Computed values

Formula & Space group & Theory & Result \\
\hline
Y$_{2}$C$_{2}$Te & I4$_{1}$/amd & r2SCAN+rVV10 & volume of the conventional unit cell 787.2 Å³; number of formula units Z 8; volume per atom 19.68 Å³ \\
rocksalt zirconium(III) nitride & - & r²SCAN & unit-cell volume (8 atoms) 96.55 Å³; volume per atom 12.07 Å³ \\
bismuth disulfide & C2/m & r2SCAN+D3(BJ) & unit cell volume 575.2 Å³; number of atoms in the cell 24 \\
CaBe$_{2}$As$_{2}$ & P$\bar{3}$m1 & GGA-PBE & volume of the unit cell 89.51 Å³; number of atoms in the cell 5 \\
Sc$_{3}$Au & Cmcm & GGA-PBEsol & unit cell volume (16 atoms) 345.9 Å³ \\
CdZn2Te3 & Cmc21 & r²SCAN & unit cell volume 735.4 Å³; number of formula units Z 4; volume per atom 30.64 Å³ \\
TaZnGe$_{2}$ & P4/nmm & GGA-PBEsol & volume of the unit cell 125.9 Å³; number of formula units Z 2 \\
Li$_{12}$Ta$_{3}$BiO$_{16}$ & R3m & MACE-MPA-0 (machine-learned potential) & conventional cell volume (hexagonal axes) 961.8 Å³; number of atoms in the cell 96 \\
C$_{8}$H$_{10}$N$_{2}$O$_{3}$ & Cc & rVV10 & conventional cell volume (92 atoms) 848.0 Å³ \\
KPdH & Cmcm & GGA-PBEsol & volume of the conventional unit cell (12 atoms) 259.6 Å³; volume per atom 21.64 Å³ \\
Pb$_{2}$AuCuS$_{2}$F$_{2}$ & P$\bar{4}$m2 & SevenNet-0 (machine-learned potential) & volume of the conventional unit cell 146.6 Å³; number of atoms in the cell 8 \\
Ta$_{2}$Mn$_{4}$Al$_{3}$C$_{3}$ & Cmcm & r²SCAN & unit cell volume (Z = 4) 571.7 Å³ \\
Ba$_{2}$Sb & I4/mmm & r²SCAN & volume of the conventional unit cell 523.9 Å³; number of formula units Z 4 \\
CsCd$_{5}$Tl$_{4}$ & P6mm & LDA & cell volume V (Z = 1) 285.5 Å³ \\
skutterudite nickel triphosphide & - & GGA-PBEsol & volume of the unit cell 463.2 Å³; number of atoms in the cell 32; volume per atom 14.48 Å³ \\
zircon-type yttrium vanadate & - & MS1 & conventional cell volume 324.7 Å³; number of atoms in the cell 24; volume per atom 13.53 Å³ \\